| formula | symmetry | method | result |
|---|---|---|---|
| VCrPt3 | C2/c | r²SCAN | PDOS(EF) of vanadium 3d orbitals per eV per atom of V 1.07; PDOS(EF) of chromium 3d orbitals per eV per atom of Cr 0.88; PDOS(EF) of platinum 5d orbitals per eV per atom of Pt 0.41 |
| Cs3Au3Tl | C2/m | r²SCAN | PDOS(EF) of gold 5d orbitals per eV per atom of Au 0.030; PDOS(EF) of thallium 6s orbitals per eV per atom of Tl 0.032; PDOS(EF) of thallium 6p orbitals per eV per atom of Tl 0.90 |
| ordered Ba0.5Ca0.5Pd2In | P-6m2 | r²SCAN | PDOS(EF) of barium 5d orbitals per eV per atom of Ba 0.46; PDOS(EF) of calcium 3d orbitals per eV per atom of Ca 0.26; PDOS(EF) of palladium 4d orbitals per eV per atom of Pd 0.17; PDOS(EF) of indium 5s orbitals per eV per atom of In 0.063; PDOS(EF) of indium 5p orbitals per eV per atom of In 0.60 |
| BaPd3Al5 | Cmcm | r²SCAN | PDOS(EF) of barium 5d orbitals per eV per atom of Ba 0.55; PDOS(EF) of palladium 4d orbitals per eV per atom of Pd 0.19; PDOS(EF) of aluminum 3p orbitals per eV per atom of Al 0.40 |
| Y6Ge2SbS3 | C2/m | r²SCAN | PDOS(EF) of yttrium 4d orbitals per eV per atom of Y 0.28; PDOS(EF) of germanium 4s orbitals per eV per atom of Ge 0.001; PDOS(EF) of germanium 4p orbitals per eV per atom of Ge 0.099; PDOS(EF) of antimony 5s orbitals per eV per atom of Sb 0.001; PDOS(EF) of antimony 5p orbitals per eV per atom of Sb 0.081; PDOS(EF) of sulfur 3p orbitals per eV per atom of S 0.037 |
| Y4NiAl12 | Im-3m | r²SCAN | PDOS(EF) of yttrium 4d orbitals per eV per atom of Y 0.46; PDOS(EF) of nickel 3d orbitals per eV per atom of Ni 0.23; PDOS(EF) of aluminum 3p orbitals per eV per atom of Al 0.16 |
| BaRh2P2 | C2/c | r²SCAN | PDOS(EF) of barium 5d orbitals per eV per atom of Ba 0.27; PDOS(EF) of rhodium 4d orbitals per eV per atom of Rh 0.40; PDOS(EF) of phosphorus 3p orbitals per eV per atom of P 0.24 |
| BaPdGa | Pbcm | r²SCAN | PDOS(EF) of barium 5d orbitals per eV per atom of Ba 0.48; PDOS(EF) of palladium 4d orbitals per eV per atom of Pd 0.12; PDOS(EF) of gallium 4s orbitals per eV per atom of Ga 0.041; PDOS(EF) of gallium 4p orbitals per eV per atom of Ga 0.41 |